Task: estimate the r2SCAN+rVV10 result for orthorhombic HgO.
Answer: Hg a-axis RMS displacement at 298 K 0.116 angstrom, Hg rms displacement from equilibrium along b, ⟨u_b²⟩^(1/2), at 298 K 0.132 angstrom, u_rms of Hg along c at 298 K 0.124 angstrom, O a-axis RMS displacement at 298 K 0.125 angstrom, O rms displacement from equilibrium along b, ⟨u_b²⟩^(1/2), at 298 K 0.171 angstrom and u_rms of O along c at 298 K 0.129 angstrom

Task: estimate the r2SCAN+rVV10 result for orthorhombic WO2F2 in Cmcm, orthorhombic.
Answer: F a-axis RMS displacement at 298 K 0.117 angstrom, F rms displacement from equilibrium along b, ⟨u_b²⟩^(1/2), at 298 K 0.117 angstrom and u_rms of F along c at 298 K 0.094 angstrom

Q: What does r²SCAN give for orthorhombic Ga3Co5 in Cmmm, orthorhombic?
A: The Co a-axis RMS displacement at 298 K is 0.069 angstrom, the Co rms displacement from equilibrium along b, ⟨u_b²⟩^(1/2), at 298 K is 0.069 angstrom, the u_rms of Co along c at 298 K is 0.068 angstrom, the Ga a-axis RMS displacement at 298 K is 0.067 angstrom, the Ga rms displacement from equilibrium along b, ⟨u_b²⟩^(1/2), at 298 K is 0.067 angstrom and the u_rms of Ga along c at 298 K is 0.068 angstrom.

Q: What does r2SCAN+rVV10 give for orthorhombic PbRb3Cl5 in Pnma, orthorhombic?
A: The Cl a-axis RMS displacement at 298 K is 0.176 angstrom, the Cl rms displacement from equilibrium along b, ⟨u_b²⟩^(1/2), at 298 K is 0.158 angstrom and the u_rms of Cl along c at 298 K is 0.156 angstrom.

Task: estimate the r2SCAN+rVV10 result for SrThBr6 in Pmma.
Answer: Br a-axis RMS displacement at 298 K 0.121 angstrom, Br rms displacement from equilibrium along b, ⟨u_b²⟩^(1/2), at 298 K 0.125 angstrom and u_rms of Br along c at 298 K 0.129 angstrom

Task: estimate the r²SCAN result for CaAl2C2 in P-3m1.
Answer: u_rms of Ca along c at 298 K 0.072 angstrom, root-mean-square displacement of calcium perpendicular to the c axis at 298 K 0.070 angstrom, u_rms of Al along c at 298 K 0.060 angstrom, root-mean-square displacement of aluminum perpendicular to the c axis at 298 K 0.060 angstrom, u_rms of C along c at 298 K 0.070 angstrom and root-mean-square displacement of carbon perpendicular to the c axis at 298 K 0.063 angstrom

Q: What does r2SCAN+rVV10 give for tetragonal ZnMgSe2 in P-4m2, tetragonal?
A: The u_rms of Mg along c at 298 K is 0.118 angstrom, the root-mean-square displacement of magnesium perpendicular to the c axis at 298 K is 0.120 angstrom, the u_rms of Zn along c at 298 K is 0.123 angstrom, the root-mean-square displacement of zinc perpendicular to the c axis at 298 K is 0.120 angstrom, the u_rms of Se along c at 298 K is 0.107 angstrom and the root-mean-square displacement of selenium perpendicular to the c axis at 298 K is 0.108 angstrom.

Task: estimate the r²SCAN result for orthorhombic AlHoO3 in Pnma, orthorhombic.
Answer: Ho a-axis RMS displacement at 298 K 0.059 angstrom, Ho rms displacement from equilibrium along b, ⟨u_b²⟩^(1/2), at 298 K 0.058 angstrom, u_rms of Ho along c at 298 K 0.060 angstrom, Al a-axis RMS displacement at 298 K 0.057 angstrom, Al rms displacement from equilibrium along b, ⟨u_b²⟩^(1/2), at 298 K 0.054 angstrom and u_rms of Al along c at 298 K 0.056 angstrom

Task: estimate the r²SCAN result for Mg3SeS2 in Cc.
Answer: Mg a-axis RMS displacement at 298 K 0.114 angstrom, Mg rms displacement from equilibrium along b, ⟨u_b²⟩^(1/2), at 298 K 0.114 angstrom, u_rms of Mg along c at 298 K 0.117 angstrom, Se a-axis RMS displacement at 298 K 0.108 angstrom, Se rms displacement from equilibrium along b, ⟨u_b²⟩^(1/2), at 298 K 0.108 angstrom and u_rms of Se along c at 298 K 0.112 angstrom

Task: estimate the r2SCAN+U result for NiMnCr2O6 in R3.
Answer: u_rms of O along c at 298 K 0.065 angstrom and root-mean-square displacement of oxygen perpendicular to the c axis at 298 K 0.062 angstrom

Task: estimate the r²SCAN result for tetragonal Al2ZnSe4 in I-4, tetragonal.
Answer: u_rms of Zn along c at 298 K 0.115 angstrom, root-mean-square displacement of zinc perpendicular to the c axis at 298 K 0.110 angstrom, u_rms of Al along c at 298 K 0.095 angstrom, root-mean-square displacement of aluminum perpendicular to the c axis at 298 K 0.099 angstrom, u_rms of Se along c at 298 K 0.098 angstrom and root-mean-square displacement of selenium perpendicular to the c axis at 298 K 0.098 angstrom

Task: estimate the r²SCAN result for tetragonal Co4Nb4Si7 in I4/mmm, tetragonal.
Answer: u_rms of Nb along c at 298 K 0.056 angstrom, root-mean-square displacement of niobium perpendicular to the c axis at 298 K 0.054 angstrom, u_rms of Co along c at 298 K 0.051 angstrom, root-mean-square displacement of cobalt perpendicular to the c axis at 298 K 0.062 angstrom, u_rms of Si along c at 298 K 0.070 angstrom and root-mean-square displacement of silicon perpendicular to the c axis at 298 K 0.060 angstrom

Task: estimate the r2SCAN+U result for orthorhombic CoLa3O6 in Cmc21, orthorhombic.
Answer: La a-axis RMS displacement at 298 K 0.075 angstrom, La rms displacement from equilibrium along b, ⟨u_b²⟩^(1/2), at 298 K 0.077 angstrom, u_rms of La along c at 298 K 0.072 angstrom, Co a-axis RMS displacement at 298 K 0.085 angstrom, Co rms displacement from equilibrium along b, ⟨u_b²⟩^(1/2), at 298 K 0.079 angstrom and u_rms of Co along c at 298 K 0.066 angstrom

Q: What does r²SCAN give for monoclinic Cr2GaRbO8 in C2/m, monoclinic?
A: The Rb a-axis RMS displacement at 298 K is 0.181 angstrom, the Rb rms displacement from equilibrium along b, ⟨u_b²⟩^(1/2), at 298 K is 0.151 angstrom, the u_rms of Rb along c at 298 K is 0.117 angstrom, the Ga a-axis RMS displacement at 298 K is 0.096 angstrom, the Ga rms displacement from equilibrium along b, ⟨u_b²⟩^(1/2), at 298 K is 0.080 angstrom and the u_rms of Ga along c at 298 K is 0.110 angstrom.

Task: estimate the r²SCAN result for hexagonal Al2SrO4 in P63, hexagonal.
Answer: u_rms of Sr along c at 298 K 0.098 angstrom, root-mean-square displacement of strontium perpendicular to the c axis at 298 K 0.096 angstrom, u_rms of Al along c at 298 K 0.080 angstrom, root-mean-square displacement of aluminum perpendicular to the c axis at 298 K 0.073 angstrom, u_rms of O along c at 298 K 0.116 angstrom and root-mean-square displacement of oxygen perpendicular to the c axis at 298 K 0.101 angstrom

Q: What does r²SCAN give for tetragonal GaZn2AgS4 in I-42m, tetragonal?
A: The u_rms of Ag along c at 298 K is 0.149 angstrom, the root-mean-square displacement of silver perpendicular to the c axis at 298 K is 0.140 angstrom, the u_rms of Zn along c at 298 K is 0.112 angstrom, the root-mean-square displacement of zinc perpendicular to the c axis at 298 K is 0.109 angstrom, the u_rms of Ga along c at 298 K is 0.090 angstrom and the root-mean-square displacement of gallium perpendicular to the c axis at 298 K is 0.096 angstrom.

Q: What does r2SCAN+rVV10 give for tetragonal Bi2Sr2Ba2O in I4/mmm, tetragonal?
A: The u_rms of Ba along c at 298 K is 0.131 angstrom, the root-mean-square displacement of barium perpendicular to the c axis at 298 K is 0.110 angstrom, the u_rms of Sr along c at 298 K is 0.110 angstrom, the root-mean-square displacement of strontium perpendicular to the c axis at 298 K is 0.096 angstrom, the u_rms of Bi along c at 298 K is 0.099 angstrom and the root-mean-square displacement of bismuth perpendicular to the c axis at 298 K is 0.103 angstrom.

Q: What does r²SCAN give for orthorhombic RhScZnO4 in Imma, orthorhombic?
A: The Rh a-axis RMS displacement at 298 K is 0.053 angstrom, the Rh rms displacement from equilibrium along b, ⟨u_b²⟩^(1/2), at 298 K is 0.058 angstrom, the u_rms of Rh along c at 298 K is 0.057 angstrom, the O a-axis RMS displacement at 298 K is 0.069 angstrom, the O rms displacement from equilibrium along b, ⟨u_b²⟩^(1/2), at 298 K is 0.073 angstrom and the u_rms of O along c at 298 K is 0.074 angstrom.

Task: estimate the r2SCAN+U result for MnGeO3 ilmenite.
Answer: u_rms of Mn along c at 298 K 0.078 angstrom, root-mean-square displacement of manganese perpendicular to the c axis at 298 K 0.076 angstrom, u_rms of Ge along c at 298 K 0.064 angstrom, root-mean-square displacement of germanium perpendicular to the c axis at 298 K 0.056 angstrom, u_rms of O along c at 298 K 0.076 angstrom and root-mean-square displacement of oxygen perpendicular to the c axis at 298 K 0.070 angstrom

Q: What does r²SCAN give for CaTaAsO6 in P-31c?
A: The u_rms of Ca along c at 298 K is 0.076 angstrom, the root-mean-square displacement of calcium perpendicular to the c axis at 298 K is 0.094 angstrom, the u_rms of Ta along c at 298 K is 0.103 angstrom, the root-mean-square displacement of tantalum perpendicular to the c axis at 298 K is 0.062 angstrom, the u_rms of As along c at 298 K is 0.075 angstrom and the root-mean-square displacement of arsenic perpendicular to the c axis at 298 K is 0.063 angstrom.

Task: estimate the r2SCAN+U result for MnVO3 in P-1.
Answer: Mn a-axis RMS displacement at 298 K 0.073 angstrom, Mn rms displacement from equilibrium along b, ⟨u_b²⟩^(1/2), at 298 K 0.079 angstrom, u_rms of Mn along c at 298 K 0.082 angstrom, V a-axis RMS displacement at 298 K 0.063 angstrom, V rms displacement from equilibrium along b, ⟨u_b²⟩^(1/2), at 298 K 0.062 angstrom and u_rms of V along c at 298 K 0.065 angstrom

Q: What does r²SCAN give for hexagonal Ca3BO3P in P63/mmc, hexagonal?
A: The u_rms of O along c at 298 K is 0.108 angstrom and the root-mean-square displacement of oxygen perpendicular to the c axis at 298 K is 0.082 angstrom.

Q: What does r²SCAN give for Ba2Gd2Si4O13 in C2/c?
A: The Si a-axis RMS displacement at 298 K is 0.070 angstrom, the Si rms displacement from equilibrium along b, ⟨u_b²⟩^(1/2), at 298 K is 0.066 angstrom, the u_rms of Si along c at 298 K is 0.067 angstrom, the O a-axis RMS displacement at 298 K is 0.095 angstrom, the O rms displacement from equilibrium along b, ⟨u_b²⟩^(1/2), at 298 K is 0.086 angstrom and the u_rms of O along c at 298 K is 0.085 angstrom.

Task: estimate the r2SCAN+rVV10 result for monoclinic V2CoS6 in C2/m, monoclinic.
Answer: Co a-axis RMS displacement at 298 K 0.099 angstrom, Co rms displacement from equilibrium along b, ⟨u_b²⟩^(1/2), at 298 K 0.122 angstrom, u_rms of Co along c at 298 K 0.084 angstrom, V a-axis RMS displacement at 298 K 0.094 angstrom, V rms displacement from equilibrium along b, ⟨u_b²⟩^(1/2), at 298 K 0.075 angstrom and u_rms of V along c at 298 K 0.076 angstrom

Q: What does r²SCAN give for tetragonal TiSr2O3F2 in P4/nmm, tetragonal?
A: The u_rms of Sr along c at 298 K is 0.092 angstrom, the root-mean-square displacement of strontium perpendicular to the c axis at 298 K is 0.085 angstrom, the u_rms of Ti along c at 298 K is 0.079 angstrom, the root-mean-square displacement of titanium perpendicular to the c axis at 298 K is 0.067 angstrom, the u_rms of O along c at 298 K is 0.108 angstrom and the root-mean-square displacement of oxygen perpendicular to the c axis at 298 K is 0.094 angstrom.

Q: What does r²SCAN give for orthorhombic Ca2PN3 in Cmce, orthorhombic?
A: The N a-axis RMS displacement at 298 K is 0.078 angstrom, the N rms displacement from equilibrium along b, ⟨u_b²⟩^(1/2), at 298 K is 0.076 angstrom and the u_rms of N along c at 298 K is 0.072 angstrom.

Task: estimate the r²SCAN result for LuY7O12 in I212121.
Answer: O a-axis RMS displacement at 298 K 0.074 angstrom, O rms displacement from equilibrium along b, ⟨u_b²⟩^(1/2), at 298 K 0.074 angstrom and u_rms of O along c at 298 K 0.074 angstrom

Task: estimate the r2SCAN+U result for Fe3Al2Si3O12 in Cc.
Answer: Fe a-axis RMS displacement at 298 K 0.086 angstrom, Fe rms displacement from equilibrium along b, ⟨u_b²⟩^(1/2), at 298 K 0.086 angstrom, u_rms of Fe along c at 298 K 0.086 angstrom, Al a-axis RMS displacement at 298 K 0.059 angstrom, Al rms displacement from equilibrium along b, ⟨u_b²⟩^(1/2), at 298 K 0.059 angstrom and u_rms of Al along c at 298 K 0.059 angstrom

Task: estimate the r2SCAN+rVV10 result for monoclinic FeTlSe2 in C2/m, monoclinic.
Answer: Tl a-axis RMS displacement at 298 K 0.206 angstrom, Tl rms displacement from equilibrium along b, ⟨u_b²⟩^(1/2), at 298 K 0.230 angstrom, u_rms of Tl along c at 298 K 0.240 angstrom, Fe a-axis RMS displacement at 298 K 0.141 angstrom, Fe rms displacement from equilibrium along b, ⟨u_b²⟩^(1/2), at 298 K 0.108 angstrom and u_rms of Fe along c at 298 K 0.146 angstrom

Q: What does r2SCAN+U give for orthorhombic RuFeBa4O8 in Cmmm, orthorhombic?
A: The Ru a-axis RMS displacement at 298 K is 0.057 angstrom, the Ru rms displacement from equilibrium along b, ⟨u_b²⟩^(1/2), at 298 K is 0.062 angstrom, the u_rms of Ru along c at 298 K is 0.057 angstrom, the O a-axis RMS displacement at 298 K is 0.089 angstrom, the O rms displacement from equilibrium along b, ⟨u_b²⟩^(1/2), at 298 K is 0.086 angstrom and the u_rms of O along c at 298 K is 0.089 angstrom.

Task: estimate the r²SCAN result for hexagonal Sn3Ca2O8 in P63mc, hexagonal.
Answer: u_rms of Ca along c at 298 K 0.096 angstrom, root-mean-square displacement of calcium perpendicular to the c axis at 298 K 0.082 angstrom, u_rms of Sn along c at 298 K 0.088 angstrom, root-mean-square displacement of tin perpendicular to the c axis at 298 K 0.062 angstrom, u_rms of O along c at 298 K 0.099 angstrom and root-mean-square displacement of oxygen perpendicular to the c axis at 298 K 0.082 angstrom

Q: What does r²SCAN give for orthorhombic Ti2BaO5 in Pnma, orthorhombic?
A: The Ba a-axis RMS displacement at 298 K is 0.099 angstrom, the Ba rms displacement from equilibrium along b, ⟨u_b²⟩^(1/2), at 298 K is 0.072 angstrom, the u_rms of Ba along c at 298 K is 0.092 angstrom, the Ti a-axis RMS displacement at 298 K is 0.072 angstrom, the Ti rms displacement from equilibrium along b, ⟨u_b²⟩^(1/2), at 298 K is 0.065 angstrom and the u_rms of Ti along c at 298 K is 0.063 angstrom.